{"formula": "NbPt3", "sg": "Pm-3m", "xc": "PBEsol+DMFT", "electronic specific-heat coefficient γ [mJ/(mol K²)]": 17.304}
{"formula": "PtNi2Ag3O6(010) surface", "sg": "C2/m, #12", "case": "4.5 Å thick film", "xc": "PBEsol+DMFT", "electronic specific-heat coefficient γ [mJ/(mol K²)]": 29.83}
{"formula": "NbSnS4", "sg": "P2/m, #10", "case": "cell parameters taken from NbPtS4", "xc": "PBEsol+DMFT", "electronic specific-heat coefficient γ [mJ/(mol K²)]": 8.244}
{"formula": "Zr2Pd2GaSb", "sg": "I-42d, #122", "xc": "DFT (r2SCAN)", "heat capacity at constant volume (50 K) [J/(mol K)]": 41.4, "heat capacity at constant volume (100 K) [J/(mol K)]": 99.0, "heat capacity at constant volume (200 K) [J/(mol K)]": 133.8, "heat capacity at constant volume (298 K) [J/(mol K)]": 142.2, "heat capacity at constant volume (600 K) [J/(mol K)]": 147.6, "heat capacity at constant volume (1000 K) [J/(mol K)]": 148.8}
{"formula": "Ba2ZrO3", "sg": "Immm, #71", "xc": "DFT (r2SCAN)", "energy above hull (E_hull) [meV/atom]": 121, "atomisation energy per atom [eV/atom]": 5.92, "DOS at the Fermi level [per eV per atom]": 0.12, "bare Sommerfeld coefficient [mJ/(mol K²)]": 1.74, "volumetric mass density [g/cm³]": 5.97}
{"formula": "ZnPtIrO6", "sg": "P-31c, #163", "xc": "DFT (r2SCAN)", "vibrational entropy at 50 K [J/(mol K)]": 12.6, "vibrational entropy at 100 K [J/(mol K)]": 45.0, "vibrational entropy at 200 K [J/(mol K)]": 111.6, "vibrational entropy at 298 K [J/(mol K)]": 171.0, "vibrational entropy at 600 K [J/(mol K)]": 304.2, "vibrational entropy at 1000 K [J/(mol K)]": 412.2}
{"formula": "ScZr4Co5", "sg": "P4/mmm, #123", "xc": "DFT (r2SCAN)", "energy above hull (E_hull) [meV/atom]": 4, "atomisation energy per atom [eV/atom]": 5.37, "DOS at the Fermi level [per eV per atom]": 0.49, "bare Sommerfeld coefficient [mJ/(mol K²)]": 11.5, "volumetric mass density [g/cm³]": 7.14}
{"formula": "Ca2Ti3O8", "sg": "C2/m", "xc": "r²SCAN, harmonic", "upper-to-lower edge frequency ratio of the lowest phonon band gap (r2SCAN, 1 if no gap)": 1, "E_ZPE (r2SCAN) [meV/atom]": 69.1, "DFT (r2SCAN) vibrational entropy at T = 298 K [J/(mol K)]": 230}
{"formula": "ZrZn22", "sg": "Fd-3m, #227", "xc": "DFT (r2SCAN)", "energy above hull (E_hull) [meV/atom]": 7, "atomisation energy per atom [eV/atom]": 1.73, "DOS at the Fermi level [per eV per atom]": 0.15, "bare Sommerfeld coefficient [mJ/(mol K²)]": 8.3, "volumetric mass density [g/cm³]": 7.54}
{"formula": "CuMg2(PO4)2", "sg": "P-1, #2", "xc": "DFT (r2SCAN)", "heat capacity at constant volume (50 K) [J/(mol K)]": 22, "heat capacity at constant volume (100 K) [J/(mol K)]": 75, "heat capacity at constant volume (200 K) [J/(mol K)]": 159, "heat capacity at constant volume (298 K) [J/(mol K)]": 211, "heat capacity at constant volume (600 K) [J/(mol K)]": 281, "heat capacity at constant volume (1000 K) [J/(mol K)]": 307}
{"formula": "PtAu5", "sg": "Cmmm", "xc": "DFT (r2SCAN)", "energy above hull (E_hull) [meV/atom]": 25, "atomisation energy per atom [eV/atom]": 3.77, "DOS at the Fermi level [per eV per atom]": 0.34, "bare Sommerfeld coefficient [mJ/(mol K²)]": 4.86, "volumetric mass density [g/cm³]": 18.9, "ΔEf with SOC [eV/atom]": 0.025}
{"formula": "Zr2Cu2Au", "sg": "P4/mbm, #127", "xc": "DFT (r2SCAN)", "energy above hull (E_hull) [meV/atom]": 22, "atomisation energy per atom [eV/atom]": 4.85, "DOS at the Fermi level [per eV per atom]": 0.91, "bare Sommerfeld coefficient [mJ/(mol K²)]": 10.75, "volumetric mass density [g/cm³]": 9.85, "ΔEf with SOC [eV/atom]": -0.344}
{"formula": "SrCuZnGe2", "sg": "I-4m2, #119", "xc": "DFT (r2SCAN)", "energy above hull (E_hull) [meV/atom]": 0.0, "atomisation energy per atom [eV/atom]": 3.41, "DOS at the Fermi level [per eV per atom]": 0.22, "bare Sommerfeld coefficient [mJ/(mol K²)]": 2.55, "volumetric mass density [g/cm³]": 6.27}
{"formula": "Zr6ZnGa", "sg": "P4/mmm, #123", "xc": "DFT (r2SCAN)", "energy above hull (E_hull) [meV/atom]": 35, "atomisation energy per atom [eV/atom]": 5.05, "DOS at the Fermi level [per eV per atom]": 0.89, "bare Sommerfeld coefficient [mJ/(mol K²)]": 16.72, "volumetric mass density [g/cm³]": 6.91}
{"formula": "TiFeAl", "sg": "Cmcm, #63", "xc": "DFT (r2SCAN)", "energy above hull (E_hull) [meV/atom]": 42, "atomisation energy per atom [eV/atom]": 4.63, "DOS at the Fermi level [per eV per atom]": 0.61, "bare Sommerfeld coefficient [mJ/(mol K²)]": 4.35, "volumetric mass density [g/cm³]": 5.06}
{"formula": "MnFePt14", "sg": "Amm2", "xc": "DFT (r2SCAN)", "energy above hull (E_hull) [meV/atom]": 79, "atomisation energy per atom [eV/atom]": 5.61, "DOS at the Fermi level [per eV per atom]": 1.22, "bare Sommerfeld coefficient [mJ/(mol K²)]": 46.1, "volumetric mass density [g/cm³]": 19.52, "ΔEf with SOC [eV/atom]": -0.140}
{"formula": "CdSnSbAs", "sg": "Cc", "xc": "r²SCAN+rVV10", "heat capacity at constant volume (50 K) [J/(mol K)]": 43.6, "heat capacity at constant volume (100 K) [J/(mol K)]": 73.6, "heat capacity at constant volume (200 K) [J/(mol K)]": 91.6, "heat capacity at constant volume (298 K) [J/(mol K)]": 96.0, "heat capacity at constant volume (600 K) [J/(mol K)]": 98.8, "heat capacity at constant volume (1000 K) [J/(mol K)]": 99.6}
{"formula": "Ir2CoSi", "sg": "Cmcm", "xc": "DFT (r2SCAN)", "energy above hull (E_hull) [meV/atom]": 106, "atomisation energy per atom [eV/atom]": 6.23, "DOS at the Fermi level [per eV per atom]": 0.52, "bare Sommerfeld coefficient [mJ/(mol K²)]": 4.96, "volumetric mass density [g/cm³]": 15.07, "ΔEf with SOC [eV/atom]": -0.299}
{"formula": "Ti2NbIr9", "sg": "P-3m1", "xc": "DFT (PBEsol)", "average linear thermal expansion coefficient at 300 K [ppm/K]": 6.268, "average Grüneisen parameter at 300 K": 2.266, "Cp(300 K) [J/(mol K)]": 291.4, "S(298.15 K) [J/(mol K)]": 391.8}
{"formula": "ordered SrTe0.5Se0.5", "sg": "R-3m, #166", "xc": "r²SCAN+rVV10", "heat capacity at constant volume (50 K) [J/(mol K)]": 24.2, "heat capacity at constant volume (100 K) [J/(mol K)]": 40.6, "heat capacity at constant volume (200 K) [J/(mol K)]": 47.2, "heat capacity at constant volume (298 K) [J/(mol K)]": 48.6, "heat capacity at constant volume (600 K) [J/(mol K)]": 49.6, "heat capacity at constant volume (1000 K) [J/(mol K)]": 49.8}
{"formula": "BaAgAl", "sg": "P21/c", "xc": "DFT (r2SCAN)", "energy above hull (E_hull) [meV/atom]": 41, "atomisation energy per atom [eV/atom]": 3.09, "DOS at the Fermi level [per eV per atom]": 0.37, "bare Sommerfeld coefficient [mJ/(mol K²)]": 2.58, "volumetric mass density [g/cm³]": 5.16}
{"formula": "Ag2IrO4", "sg": "C2/m, #12", "xc": "DFT (r2SCAN)", "energy above hull (E_hull) [meV/atom]": 2, "atomisation energy per atom [eV/atom]": 3.96, "DOS at the Fermi level [per eV per atom]": 0.44, "bare Sommerfeld coefficient [mJ/(mol K²)]": 7.28, "volumetric mass density [g/cm³]": 8.80, "ΔEf with SOC [eV/atom]": -0.517}
{"formula": "CuAgAuGa", "sg": "F-43m, #216", "xc": "DFT (r2SCAN)", "energy above hull (E_hull) [meV/atom]": 89, "atomisation energy per atom [eV/atom]": 3.29, "DOS at the Fermi level [per eV per atom]": 0.26, "bare Sommerfeld coefficient [mJ/(mol K²)]": 2.48, "volumetric mass density [g/cm³]": 11.89, "ΔEf with SOC [eV/atom]": -0.046}
{"formula": "Rh2Pt9Ag", "sg": "P4/mmm, #123", "xc": "DFT (r2SCAN)", "energy above hull (E_hull) [meV/atom]": 25, "atomisation energy per atom [eV/atom]": 5.41, "DOS at the Fermi level [per eV per atom]": 1.35, "bare Sommerfeld coefficient [mJ/(mol K²)]": 38.0, "volumetric mass density [g/cm³]": 18.88, "ΔEf with SOC [eV/atom]": -0.003}